DFT results

## SnSi3 (No. 63), biaxially strained by -0.75% in the (100) plane
AM05 results
density of states within about 0.2 eV of the Fermi level: 0.194 states/eV per atom
mean in-plane stress, positive in tension: -0.857 GPa

## rutile VO2, pressurized to 2.5 GPa
r2SCAN meta-GGA results
density of states within about 0.2 eV of the Fermi level: 0.445 states/eV per atom
spin polarisation near the Fermi level: 100 %
largest spin moment on one atom: 0.954 μB

## BaIr2Sn2 (I4/mmm), (101) surface, 8.3 Å film
r2SCAN meta-GGA results
density of states within about 0.2 eV of the Fermi level: 0.380 states/eV per atom

## bcc In
r2SCAN meta-GGA results
density of states within about 0.2 eV of the Fermi level: 0.439 states/eV per atom
elastic constant C11: 37.87 GPa
elastic constant C12: 43.41 GPa
elastic constant C44: 7.87 GPa

## V5RhSi2 (P-4m2)
TM results
density of states within about 0.2 eV of the Fermi level: 0.693 states/eV per atom

## SrAu2Sn2 (P4/nmm)
HSE06 hybrid DFT results
remark: doubtful
density of states within about 0.2 eV of the Fermi level: 0.372 states/eV per atom

## Hf2Sn (No. 140)
r2SCAN+rVV10+SOC results
density of states within about 0.2 eV of the Fermi level: 0.368 states/eV per atom

## body-centered cubic P
DFT-LDA results
density of states within about 0.2 eV of the Fermi level: 0.466 states/eV per atom
mean Fermi velocity: 16.00 10⁵ m/s

## InTi5 (No. 187), pressurized to 10 GPa
OFR2 results
density of states within about 0.2 eV of the Fermi level: 0.886 states/eV per atom

## Zr3MoC4 (I4/mmm), on the lattice of Ti3MoC4
r2SCAN+SOC results
density of states within about 0.2 eV of the Fermi level: 0.291 states/eV per atom

## Cd5S3Se2 (No. 166)
GGA-PBEsol results
density of states within about 0.2 eV of the Fermi level: 0.139 states/eV per atom

## Ga2BAlN3Sb (No. 6), fixed Ga2BAlN3As cell
TASK results
density of states within about 0.2 eV of the Fermi level: 0.035 states/eV per atom

## VSeS (No. 166)
rMS-RPBEl results
remark: doubtful: a missing or small moment may come from starting with too little spin, or none
density of states within about 0.2 eV of the Fermi level: 0.786 states/eV per atom

## Cu2In3 (No. 164)
DFT-LDA results
density of states within about 0.2 eV of the Fermi level: 0.392 states/eV per atom
elastic constant C11: 95.19 GPa
elastic constant C12: 94.54 GPa
elastic constant C13: 60.59 GPa
elastic constant C33: 132.4 GPa
elastic constant C44: 10.86 GPa

## (100) Ir2Rh surface (No. 139), film 5.4 angstroms in thickness
DFT-LDA results
density of states within about 0.2 eV of the Fermi level: 1.829 states/eV per atom

## Hf3Ga3Al2 (No. 47), fixed Ti3Ga3Al2 cell
HSE06 hybrid DFT results
density of states within about 0.2 eV of the Fermi level: 0.306 states/eV per atom
shear modulus (Hill average): 111.8 GPa
Young's modulus (Hill average): 279.4 GPa
Poisson's ratio (Hill average): 0.250
longitudinal speed of sound in a polycrystal: 5.617 km/s
transverse speed of sound in a polycrystal: 3.244 km/s

## Pd2InTi (No. 123)
WC+SOC results
density of states within about 0.2 eV of the Fermi level: 0.610 states/eV per atom
mean Fermi velocity: 3.319 10⁵ m/s

## PbSi3Ge4 (R3m), -1.5% biaxial strain in the (0001) plane
v2-sregTM results
density of states within about 0.2 eV of the Fermi level: 0.163 states/eV per atom

## Ba2IrPdIn4 (Amm2), (010) surface, 6.8 Å film
GGA-PBEsol results
density of states within about 0.2 eV of the Fermi level: 0.458 states/eV per atom

## Au2AgZn4 (No. 166)
GGA-PBEsol results
density of states within about 0.2 eV of the Fermi level: 0.263 states/eV per atom
shear modulus (Hill average): 23.48 GPa
Young's modulus (Hill average): 65.83 GPa
elastic constant C11: 165.4 GPa
elastic constant C12: 110.3 GPa
elastic constant C13: 79.23 GPa

## ZrTiTa2N4 (Pmm2), +1% biaxial strain in the (001) plane
GGA-PBEsol results
density of states within about 0.2 eV of the Fermi level: 0.355 states/eV per atom
energy relative to the unstrained cell: 4.057 meV/atom
mean in-plane stress, positive in tension: 6.369 GPa

## HfAgCu (No. 107)
r2SCAN meta-GGA results
density of states within about 0.2 eV of the Fermi level: 0.547 states/eV per atom
mean Fermi velocity: 2.732 10⁵ m/s
Drude plasma energy (mean over directions): 3.039 eV
Drude plasma energy (in the basal plane): 3.302 eV
Drude plasma energy (along c): 2.430 eV
resistivity times mean free path, ρλ (mean over directions): 19.80 10⁻¹⁶ Ω m²

## YAu2Si2 (I4/mmm)
DFT-LDA results
density of states within about 0.2 eV of the Fermi level: 0.237 states/eV per atom

## Pt2Ag, (11-20) film, ~12 Å thick ({110} of the parent cubic lattice), outermost Ag replaced by Au
optPBE-vdW results
density of states within about 0.2 eV of the Fermi level: 1.168 states/eV per atom

## Ta2ZrVN4 (No. 99)
r2SCAN meta-GGA results
remark: not the ground state; doubtful
density of states within about 0.2 eV of the Fermi level: 0.494 states/eV per atom

## Na3ReH6 (No. 225)
PBEsol+SOC results
density of states within about 0.2 eV of the Fermi level: 0.354 states/eV per atom
largest spin moment on one atom: 1.695 μB
largest orbital moment on one atom, in size: 0.382 μB

## TaCuAl (No. 129)
optB86b-vdW results
density of states within about 0.2 eV of the Fermi level: 0.527 states/eV per atom

## YbPd2Pt (P4/mmm), +0.8% biaxial strain in the (001) plane
LDA+SOC results
remark: doubtful: the average over energy may be far from the value at the Fermi level itself, and can even change the other way
density of states within about 0.2 eV of the Fermi level: 4.361 states/eV per atom

## Sc3Au2Cu (P4/mmm)
mBEEF results
density of states within about 0.2 eV of the Fermi level: 0.617 states/eV per atom

## Zn3PtGa4 (No. 123)
HSE06 hybrid DFT results
density of states within about 0.2 eV of the Fermi level: 0.320 states/eV per atom

## Ti2WAu (No. 40)
r2SCAN+SOC results
remark: doubtful: the average over energy may be far from the value at the Fermi level itself, and can even change the other way
density of states within about 0.2 eV of the Fermi level: 0.666 states/eV per atom

## MgLa2 (No. 63), biaxially strained by +1% in the (001) plane
N12-SX results
density of states within about 0.2 eV of the Fermi level: 0.915 states/eV per atom